First-principles data

We ran DFT-r2SCAN on Ba2CrNpO6 (P4/mmm) and found that its volume of the conventional unit cell is 145.6 Å³, its number of atoms in the cell is 10 and its volume per atom is 14.56 Å³.

When SnGe2 (Pnnm) is calculated with PET-OMat-S (machine-learned potential) (remark: doubtful: it relaxed to a cell whose proportions differ from the given one's by over 8%), the unit cell volume is 146.8 Å³ and the number of formula units Z is 2.

When HfZr2TiO8 (P-4m2) is calculated with SevenNet-0 (machine-learned potential), the unit cell volume (12 atoms) is 134.3 Å³ and the volume per atom is 11.20 Å³.

We ran DFT-PBEsol on KCrAs2S7 (C2) and found that its unit cell volume (22 atoms) is 544.5 Å³ and its volume per atom is 24.75 Å³.

When TiSi2-type TiGe2 is calculated with r2SCAN-L, the cell volume V is 384.7 Å³, the number of atoms in the cell is 24 and the volume per atom is 16.03 Å³.

We ran DFT-r2SCAN on Bi2S2Se (Immm) and found that its unit cell volume (10 atoms) is 301.4 Å³ and its volume per atom is 30.14 Å³.

When Y5Co5Ga (Cmcm) is calculated with DFT-r2SCAN, the unit-cell volume is 872.1 Å³, the number of atoms in the cell is 44 and the volume per atom is 19.82 Å³.

When BaTiV2O8 (P-3m1) is calculated with r2SCAN+rVV10, the volume of the conventional unit cell is 184.2 Å³ and the number of formula units Z is 1.

When Sc2AlSi2 (Immm) is calculated with GAM, the cell volume V is 161.5 Å³ and the number of formula units Z is 2.

We ran r2SCAN+rVV10 on Y5ZrBi6 (C2/m) and found that its cell volume is 723.8 Å³ and its number of atoms in the cell is 24.

When Fe2OF3 (Pmn21) is calculated with DFT-PBE (remark: not the ground state; doubtful: the cells may be in different spin or electronic states, so their differences needn't come from the stated change), the unit cell volume (12 atoms) is 144.6 Å³.

When HfSeTe (P3m1) is calculated with PBE+D3(BJ), the unit-cell volume is 79.70 Å³ and the number of atoms in the cell is 3.

We ran DFT-PBEsol on ScHf4N4 (I4/m) and found that its unit-cell volume (Z = 2) is 228.0 Å³.

When BaLuAuSe3 (Cmcm) is calculated with r2SCAN+rVV10, the conventional cell volume is 618.7 Å³ and the number of atoms in the cell is 24.

We ran rigid-ion Morse (force field) on Mg2SnO4 (Pbam) and found that its unit cell volume is 156.3 Å³, its number of formula units Z is 2 and its volume per atom is 11.17 Å³.

When LuLaC2 (R-3m) is calculated with DFT-PBEsol, the conventional cell volume (hexagonal axes) is 200.7 Å³ and the number of atoms in the cell is 12.

When ErMg2S3 (P-3m1) is calculated with DFT-r2SCAN, the conventional cell volume (Z = 1) is 111.1 Å³ and the volume per atom is 18.51 Å³.

We ran r2SCAN+U+rVV10 on MgV(OH)6 (R3) and found that its cell volume (hexagonal axes) is 317.1 Å³ and its number of atoms in the cell is 42.

When CsCl-type CsH (Pm-3m) is calculated with DFT-r2SCAN, the volume of the unit cell is 55.50 Å³ and the number of formula units Z is 1.

When CdSi4P4Cl2 (P-3m1) is calculated with r2SCAN+rVV10, the volume of the conventional unit cell is 474.1 Å³, the number of formula units Z is 2 and the volume per atom is 21.55 Å³.

We ran DFT-HSE06 on Ti5TaAl2C4 (P3m1) and found that its cell volume V (12 atoms) is 151.1 Å³.

When cubic K2PtI6 is calculated with DFT-PBEsol, the volume of the conventional unit cell is 1351 Å³, the number of atoms in the cell is 36 and the volume per atom is 37.52 Å³.

When Ru2CuO6 (P42/mnm) is calculated with DFT-r2SCAN, the volume of the unit cell is 183.9 Å³ and the number of formula units Z is 2.

We ran GFN1-xTB (tight binding) on CrRu8 (I4/mmm) and found that its unit-cell volume (18 atoms) is 247.1 Å³ and its volume per atom is 13.73 Å³.